DFT results

CsGeVCl$_{6}$ (#149); r2SCAN+U+rVV10; E$_{VBM}$ − E$_{VBM}$(opposite spin): 0.51 eV; energy of the other spin channel's band edge above the conduction band minimum: 1.42 eV
In$_{2}$NpBr$_{4}$Cl$_{2}$ (#12); r2SCAN+U; E$_{VBM}$ − E$_{VBM}$(opposite spin): 0.11 eV; energy of the other spin channel's band edge above the conduction band minimum: 0.80 eV
Cs2UBr4F2 (C2/m); r2SCAN+U; E$_{VBM}$ − E$_{VBM}$(opposite spin): 1.08 eV; energy of the other spin channel's band edge above the conduction band minimum: 0.64 eV
CaLaMnRuO6 (Pc); r2SCAN+U; E$_{VBM}$ − E$_{VBM}$(opposite spin): 0.87 eV; energy of the other spin channel's band edge above the conduction band minimum: 2.04 eV